{"formula": "Hg₀.₀₆₂₅Mg₀.₉₃₇₅S₀.₁₂₅Se₀.₈₇₅/InP on a (110) InP substrate", "xc": "HSE06 + SOC", "hole barrier from the first layer into the second [eV]": -1.159, "calculated first layer's gap [eV]": 3.159, "calculated second layer's gap [eV]": 1.384}
{"formula": "PbTiO₃/K₀.₅Na₀.₅SbO₃ on a (001) Ba₀.₅Pb₀.₅TiO₃ substrate", "xc": "a dielectric-dependent hybrid + SOC", "hole barrier from the first layer into the second [eV]": 1.68, "calculated first layer's gap [eV]": 2.42, "calculated second layer's gap [eV]": 2.16}
{"formula": "Ge/MgS on Ge(110)", "xc": "HSE06 + SOC", "hole barrier from the first layer into the second [eV]": 3.317, "calculated first layer's gap [eV]": 0.716, "calculated second layer's gap [eV]": 4.534}
{"formula": "β-AlIn₀.₂₅Ga₀.₇₅O₃/β-Al₁.₂₅Ga₀.₇₅O₃ on a (001) β-Al₁.₂₅Ga₀.₇₅O₃ substrate", "xc": "a dielectric-dependent hybrid + SOC", "remark": "this method failed a lab check: barrier for holes", "hole barrier from the first layer into the second [eV]": 0.111}